First-principles data

CrB (021) on top of BaNiO3 (10-10); r2SCAN+rVV10; shortest distance across: 1.67 Å; interface dipole: 2.35 eV
AuZn(100) on Ba$_2$ZnBi$_2$(010); r2SCAN+rVV10; shortest distance across: 2.83 Å; interface dipole: 2.29 eV
TbHg(111) on NaMgAs(001); r2SCAN+rVV10; shortest distance across: 3.02 Å; interface dipole: 1.27 eV
monoclinic MoO$_2$(010) on hexagonal MoTe$_2$(0001); r2SCAN+rVV10; shortest distance across: 3.20 Å; interface dipole: 1.30 eV
R-3m Bi(01-15) on P4/nmm BaHBr(001); r2SCAN+rVV10; shortest distance across: 3.64 Å; interface dipole: -0.26 eV
Mg(10$\bar{1}$1) on ferroelectric orthorhombic ZrO$_2$(110), lattice match 3; r2SCAN+rVV10; shortest distance across: 1.96 Å; interface dipole: 1.17 eV
TaN(10$\bar{1}$0) (P$\bar{6}$m2) on CoO(100); r2SCAN+rVV10; shortest distance across: 1.97 Å; interface dipole: 1.88 eV
P63/mmc CrSb(10-10) on P-4m2 Si3Ge(210) [diamond structure (310)]; r2SCAN+rVV10; shortest distance across: 2.55 Å; interface dipole: 0.01 eV
Co$_2$Si(100) on Zn$_3$Mo$_2$O$_9$(10$\bar{2}$); r2SCAN+rVV10; shortest distance across: 1.86 Å; interface dipole: -1.00 eV
CoSi(110) on BeSe(110); r2SCAN+rVV10; shortest distance across: 2.17 Å; interface dipole: 0.198 eV
Fm-3m InTe(100) on P213 RuSi(100); r2SCAN+rVV10; shortest distance across: 2.65 Å; interface dipole: -0.40 eV
TiW(100) [bcc (100)] on ScN(100); r2SCAN+rVV10; shortest distance across: 1.97 Å; interface dipole: 0.49 eV